First-principles data

Crystal  Symmetry  System  Functional  Remark  Result
ZrSi$_{2}$CGe$_{2}$  Imm2  +3% (100) biaxial strain, out-of-plane dimension fixed  DFT-PBEsol  -  DOS near E$_{F}$ (about ±0.2 eV) 0.320 states/eV per atom; half-trace of the in-plane stress tensor (compression negative) 6.871 GPa
ThRuSi$_{3}$  I4mm  -  DFT (r2SCAN)  -  elastic modulus c$_{11}$ 241 GPa; elastic modulus c$_{12}$ 74.9 GPa; elastic modulus c$_{13}$ 92.4 GPa; elastic modulus c$_{33}$ 229 GPa; elastic modulus c$_{44}$ 65.6 GPa; elastic modulus c$_{66}$ 73.9 GPa
SrCu$_{2}$Ga  Pmmn  -  DFT (r2SCAN)  -  density of electronic states at ε$_{F}$ 0.46 per eV per atom
Sc$_{2}$Rh$_{3}$Si  R$\bar{3}$m  -  DFT (r2SCAN)  -  interband contribution to ε$_{2}$ at 3 eV 13; interband contribution to ε$_{2}$ at 5 eV 8.1
Ag$_{5}$Sn  R32  +2.4% isotropic strain within the (10$\bar{1}$0) plane  PET-OMAD-S (machine-learned potential)  -  strain-induced change in total energy 7.336 meV per atom; half-trace of the in-plane stress tensor (compression negative) 2.913 GPa
KDP-type ammonium dihydrogen arsenate  -  -  DFT (r2SCAN)  -  occupation n_4p per As atom 1.2; centroid of the occupied As 4p PDOS (E$_{VBM}$ = 0) -4.10 eV; occupation n_2p per O atom 5.0; centroid of the occupied O 2p PDOS (E$_{VBM}$ = 0) -1.87 eV
C14 ZrAl2  P63/mmc  -  HSEsol  -  V/N 17.3 Å3/atom
LiBaPu$_{2}$Br$_{8}$  P2/m  -  r²SCAN+rVV10  -  magnetization 0.31 T; P(E$_{F}$) 100 %
NaSr$_{4}$Sb$_{3}$O$_{12}$  P2$_{1}$/c  -  DFT (r2SCAN)  -  closest Sb–O contact distance 1.89 Å; closest Na–O contact distance 2.23 Å; closest Sr–O contact distance 2.52 Å
La$_{2}$RhPt$_{3}$Si$_{4}$  P$\bar{4}$m2  -  PBEsol+DMFT  -  largest long-lived d-shell local moment in the paramagnetic state 0.151 μB; max. instantaneous d moment 1.192 μB; mass enhancement m*/m 1.064
ScMo$_{2}$N$_{3}$  P6$_{3}$/mmc  (10$\bar{1}$0) surface plane  DFT (r2SCAN)  -  E$_{surf}$ 1.36 J/m^2
AlTa$_{2}$O$_{6}$  P4$_{2}$/mnm  -  hybrid DFT (HSE06)  -  E$_{form}$ -2.91 eV/atom
antifluorite lithium telluride  Fm$\bar{3}$m  positive charge carriers (holes)  r²SCAN+SOC  -  thermoelectric power (TEP) at room temperature with doping of 1e+18 per cubic centimetre 520 uV/K; thermoelectric power (TEP) at room temperature with doping of 1e+19 per cubic centimetre 324 uV/K; thermoelectric power (TEP) at room temperature with doping of 1e+20 per cubic centimetre 146 uV/K; thermoelectric power (TEP) at room temperature with doping of 1e+21 per cubic centimetre 45 uV/K
zinc germanate  R$\bar{3}$  -  DFT (r2SCAN)  -  average QTAIM charge of Zn 1.36 e; average QTAIM charge of Ge 2.48 e; average QTAIM charge of O -1.30 e
K$_{2}$ScSbTe$_{4}$  P2/m  -  DFT-PBEsol  doubtful  ε(0) 22.6
Na$_{2}$BeGeSe$_{3}$S  P1  -  HLE17  -  computed minimum direct band gap 2.712 eV